Within r2SCAN+U, SrMoO3 (Ibam) is found to have a unit cell volume of 257.4 Å³ and a number of atoms in the cell of 20.

Within PBE, tetragonal YInN2 (No. 123) is found to have a conventional cell volume of 56.06 Å³ and a number of atoms in the cell of 4.

K3Pb2F11 (I4/mmm) was studied in r2SCAN, where its volume of the unit cell (32 atoms) equals 597.1 Å³ and its volume per atom equals 18.66 Å³.

trigonal Sr3NiAs2O9 (No. 164) was studied in PBEsol, where its volume of the conventional unit cell (15 atoms) equals 169.9 Å³.

monoclinic InGaTe2 (No. 8) was studied in PET-OMat-S (machine-learned potential), where its unit-cell volume equals 525.8 Å³ and its number of formula units Z equals 4.

Ni7PtSn8 (P-3m1) was studied in PBEsol, where its volume of the unit cell (Z = 1) equals 275.3 Å³.

Within MACE-MPA-0 (machine-learned potential), trigonal Fe3PdPtNi (No. 156) is found to have a unit cell volume (Z = 1) of 79.94 Å³.

Within r2SCAN, Ru2SiB2 (I4/mmm) is found to have a cell volume V (Z = 2) of 103.3 Å³.

monoclinic Na2TiV2O6 (No. 12) was studied in r2SCAN+U, where its cell volume (Z = 2) equals 251.7 Å³ and its volume per atom equals 11.44 Å³.

Within PBE, tetragonal PdAuSn (No. 139) is found to have a cell volume V (12 atoms) of 234.2 Å³.

orthorhombic Ta3Nb3Sb2 (No. 25) was studied in PET-OMat-S (machine-learned potential), where its unit cell volume (8 atoms) equals 150.4 Å³.

Within HSE06, monoclinic Na4MgIn2TiSe2S6 (No. 12) is found to have a cell volume V (32 atoms) of 665.9 Å³.

Ba4MgZn (P4/mmm) was studied in HISS, where its unit cell volume equals 287.8 Å³ and its number of formula units Z equals 1.

hexagonal AlCu (No. 187) was studied in PBEsol, where its unit-cell volume equals 26.46 Å³, its number of formula units Z equals 1 and its volume per atom equals 13.23 Å³.

Within PBE, hexagonal Sn (No. 194) is found to have a cell volume V (8 atoms) of 291.6 Å³ and a volume per atom of 36.45 Å³.

monoclinic GaAl3N3Sb (No. 8) was studied in HISS, where its conventional cell volume equals 249.3 Å³ and its number of formula units Z equals 2.

Within r2SCAN+rVV10, cubic TlPbF3 (No. 221) is found to have a cell volume of 106.9 Å³ and a number of atoms in the cell of 5.

orthorhombic Ru2O3 (No. 71) was studied in SevenNet-l3i5 (machine-learned potential), where its unit cell volume (Z = 2) equals 113.8 Å³.

tetragonal K7O2ICl2 (No. 139) was studied in r2SCAN+rVV10, where its unit-cell volume equals 692.4 Å³ and its number of atoms in the cell equals 24.

trigonal SmHf2N3 (No. 164) was studied in r2SCAN, where its cell volume (6 atoms) equals 76.98 Å³ and its volume per atom equals 12.83 Å³.

Within r2SCAN+rVV10, cristobalite-type PON (No. 24) is found to have a unit cell volume (12 atoms) of 145.7 Å³.

Within MACE-MPA-0 (machine-learned potential), orthorhombic Zr2Cu4SiGe3 (No. 38) is found to have a cell volume of 305.7 Å³ and a number of formula units Z of 2.

PtN2 (Pa-3) was studied in HSE06, where its unit cell volume (Z = 4) equals 109.5 Å³.

Within PBEsol, cubic Rb (No. 229) is found to have a volume of the conventional unit cell (2 atoms) of 173.0 Å³ and a volume per atom of 86.50 Å³.